[DFT-r2SCAN] trigonal Y3Cu2Ga [P-3m1]: convex hull distance ΔE_hull = 42 meV/atom, cohesive energy E_c = 4.21 eV atom⁻¹, density of states at the Fermi level = 0.54 per eV per atom, bare Sommerfeld coefficient = 7.68 mJ/(mol K²), ρ = 5.95 g/cm3
[DFT-r2SCAN] monoclinic Ba3In8Al3 [C2/m]: convex hull distance ΔE_hull = 88 meV/atom, cohesive energy E_c = 2.96 eV atom⁻¹, density of states at the Fermi level = 0.41 per eV per atom, bare Sommerfeld coefficient = 13.6 mJ/(mol K²), ρ = 5.93 g/cm3
[DFT-r2SCAN] NiPt3B [C2/m]: convex hull distance ΔE_hull = 89 meV/atom, cohesive energy E_c = 5.71 eV atom⁻¹, density of states at the Fermi level = 0.70 per eV per atom, bare Sommerfeld coefficient = 8.25 mJ/(mol K²), ρ = 16.77 g/cm3, spin-orbit-corrected formation energy per atom = -0.121 eV atom⁻¹
[DFT-r2SCAN] tetragonal Sr2Rh4GeBi3 [P-4m2]: convex hull distance ΔE_hull = 96 meV/atom, cohesive energy E_c = 4.10 eV atom⁻¹, density of states at the Fermi level = 0.58 per eV per atom, bare Sommerfeld coefficient = 13.7 mJ/(mol K²), ρ = 9.39 g/cm3, spin-orbit-corrected formation energy per atom = -0.457 eV atom⁻¹
[DFT-r2SCAN] Sc6Ir5 [Immm]: convex hull distance ΔE_hull = 7 meV/atom, cohesive energy E_c = 6.48 eV atom⁻¹, density of states at the Fermi level = 0.44 per eV per atom, bare Sommerfeld coefficient = 11.4 mJ/(mol K²), ρ = 10.41 g/cm3, spin-orbit-corrected formation energy per atom = -1.024 eV atom⁻¹
[DFT-r2SCAN] orthorhombic PdAg [Pmmn]: convex hull distance ΔE_hull = 12 meV/atom, cohesive energy E_c = 3.55 eV atom⁻¹, density of states at the Fermi level = 0.36 per eV per atom, bare Sommerfeld coefficient = 1.68 mJ/(mol K²), ρ = 11.12 g/cm3
[r²SCAN+rVV10] hexagonal SrPd3Bi3 [P63/m]: convex hull distance ΔE_hull = 79 meV/atom, cohesive energy E_c = 3.74 eV atom⁻¹, density of states at the Fermi level = 0.56 per eV per atom, bare Sommerfeld coefficient = 9.31 mJ/(mol K²), ρ = 9.82 g/cm3, spin-orbit-corrected formation energy per atom = -0.431 eV atom⁻¹
[DFT-r2SCAN] Mg8RhBi2 [C2/m]: convex hull distance ΔE_hull = 88 meV/atom, cohesive energy E_c = 2.35 eV atom⁻¹, density of states at the Fermi level = 0.32 per eV per atom, bare Sommerfeld coefficient = 8.4 mJ/(mol K²), ρ = 4.73 g/cm3, spin-orbit-corrected formation energy per atom = -0.184 eV atom⁻¹